DFT-r2SCAN run on Y2TiAlN (space group P4/mmm) finished: plasma frequency = 2.10 eV, rms Fermi velocity = 3.03 ×10⁵ m/s, resistivity times mean free path = 35.8 ×10⁻¹⁶ Ω m², lowest plasma frequency = 1.85 eV, highest plasma frequency = 2.52 eV, resistivity times mean free path along best axis = 25.3 ×10⁻¹⁶ Ω m²
DFT-r2SCAN run on (310)-oriented LiTi3O6 surface (space group C2/c) finished: work function = 3.34 eV
r²SCAN+rVV10 run on Po2Se (space group P6_3mc) finished: field gradient Vzz (Se) = -1.44 ×10²¹ V/m², field gradient's asymmetry (Se) = 0.00
DFT-r2SCAN run on enargite-type Cu3PSe4 finished: bulk modulus = 72 GPa
DFT-r2SCAN run on ordered In0.25Ga0.75 (space group Cmcm) finished: formation energy = 0.07 eV/atom
DFT-r2SCAN run on VZnC (space group P2_1/m) finished: magnetic moment = 0.00 μB/atom
DFT-r2SCAN run on Mg2Pd9Sb (space group P4/mmm) finished: reflectance (450 nm) = 62 %, reflectance (550 nm) = 61 %, reflectance (633 nm) = 62 %, reflectance (650 nm) = 63 %
rVV10 run on GeSn2S2Se4 (space group P3m1) finished: lowest optical phonon at the zone centre (negative if imaginary) = 20.48 cm⁻¹
r²SCAN+rVV10 run on Y2B6O10(OH)4·H2O (space group C2/c) finished: volume = 8.8 Å³/atom
DFT-r2SCAN run on CsAlSeS (space group Cc), temperature: 300 finished: lattice thermal conductivity in its best direction at 300 K by the Boltzmann equation in r2SCAN = 2.15 W/(m K), mean lattice thermal conductivity with one isotope of each element at 300 K by the Boltzmann equation in r2SCAN = 0.96 W/(m K), share of the heat-carrying phonons' scattering that is by four-phonon collisions at 300 K by the Boltzmann equation in r2SCAN = 20.0 %, free path beyond which half of the heat is carried at 300 K by the Boltzmann equation in r2SCAN = 3.6 nm, lattice thermal conductivity along a at 300 K by the Boltzmann equation in r2SCAN = 0.66 W/(m K), lattice thermal conductivity along b at 300 K by the Boltzmann equation in r2SCAN = 0.32 W/(m K)
DFT-r2SCAN run on CrZn5 (space group Cmmm) finished: elastic constant (C11) = 129 GPa, elastic constant (C12) = 76.3 GPa, elastic constant (C13) = 71.7 GPa, elastic constant (C22) = 135 GPa, elastic constant (C23) = 67.8 GPa, elastic constant (C33) = 146 GPa
r²SCAN+rVV10 run on Pt2SnSe6 (space group C2/m) finished: exfoliation energy = 20.6 meV/Å², exfoliation energy = 83 meV/atom, layer ionisation energy = 5.74 eV